Simulation summary

With r2SCAN+SOC, we obtain for Na$_2$InScSeS$_3$ (Pm) a unit cell volume of 170.7 Å³ and a number of atoms in the cell of 8. With optB86b-vdW, we obtain for CaAu$_2$Si (R$\bar{3}$m) a unit cell volume (hexagonal axes) of 249.8 Å³ and a number of formula units Z of 3. Calculations on pyrite-type NiS$_2$ (Pa$\bar{3}$) with r2SCAN meta-GGA yield a unit cell volume of 184.7 Å³ and a number of atoms in the cell of 12. Calculations on KW$_{19}$N$_{30}$ (Amm2) with r2SCAN meta-GGA yield a unit cell volume of 1178 Å³, a number of formula units Z of 2 and a volume per atom of 11.78 Å³. Calculations on Cd$_2$Hg$_2$MgZnTe$_6$ (C2) with MACE-MPA-0 (machine-learned potential) yield a unit cell volume of 847.8 Å³ and a number of atoms in the cell of 24. With PBE+U, we obtain for Li3TlCr2F12 (P-3) a unit cell volume (18 atoms) of 216.9 Å³. With PET-OMAD-S (machine-learned potential), we obtain for Pb$_3$SeTe$_2$ (P3m1) a unit cell volume (Z = 1) of 245.8 Å³. With r2SCAN meta-GGA, we obtain for La$_4$GdO$_7$ (R$\bar{3}$m) a unit cell volume (hexagonal axes, 36 atoms) of 589.0 Å³. Calculations on Ni5GeS2 (I4/mmm) with r2SCAN+rVV10 yield a unit cell volume of 213.1 Å³, a number of formula units Z of 2 and a volume per atom of 13.32 Å³. With HSE06+D3, we obtain for C$_{16}$H$_8$Br$_2$N$_2$O$_2$ (P2$_1$/c) a unit cell volume (60 atoms) of 693.1 Å³. With r2SCAN meta-GGA, we obtain for V2AlB6 (P6/mmm) a unit cell volume of 72.09 Å³ and a number of formula units Z of 1. With DFT (PBE), we obtain for Ta$_4$Fe$_3$Ni$_9$ (P$\bar{6}$m2) a unit cell volume (Z = 1) of 196.5 Å³ and a volume per atom of 12.28 Å³.